Simulation summary

According to PBEsol, Ta₄V₄AlSn₃ (P2/m, #10) has a volume of the unit cell of 198.8 Å³, a number of atoms in the cell of 12 and a volume per atom of 16.57 Å³.

According to PBEsol, RhNiCuIn (F-43m, #216) has a volume of the unit cell (Z = 4) of 218.9 Å³ and a volume per atom of 13.68 Å³.

At the PBEsol+D3(BJ) level, MgSnSeO₆ (P312, #149) shows a volume of the unit cell of 100.6 Å³ and a number of atoms in the cell of 9.

At the PBEsol level, Ti₂PdNiZn₂In₂ (P-4m2, #115) shows a volume of the unit cell (8 atoms) of 123.4 Å³.

At the PET-MAD-S 1.6 (machine-learned potential) level, yttrium diselenide (Immm, #71) shows a volume of the unit cell of 309.2 Å³, a number of atoms in the cell of 12 and a volume per atom of 25.76 Å³.

According to SevenNet-0 (machine-learned potential), Fe₉Co₂Pd (P4/mmm, #123) has a volume of the unit cell (12 atoms) of 144.9 Å³.

At the r2SCAN+rVV10 level, Pt₂RhAl (P4/mmm, #123) shows a volume of the unit cell (4 atoms) of 56.93 Å³.

At the PET-MAD-S 1.6 (machine-learned potential) level, LaPtIn (P-62m, #189) shows a volume of the unit cell (Z = 3) of 215.0 Å³.

At the PBEsol level, Ti₂Ni (Fd-3m, #227) shows a volume of the unit cell (96 atoms) of 1384 Å³.

At the r2SCAN level, Al₂WO₅ (P2₁/c, #14) shows a volume of the unit cell (Z = 8) of 606.7 Å³.

At the r2SCAN level, PdV₄S₈ (I-4m2, #119) shows a volume of the unit cell of 459.4 Å³ and a number of atoms in the cell of 26.

At the BLYP level, ordered Mg₀.₅Zn₀.₅O (R-3m, #166) shows a volume of the unit cell (hexagonal axes, 12 atoms) of 122.3 Å³.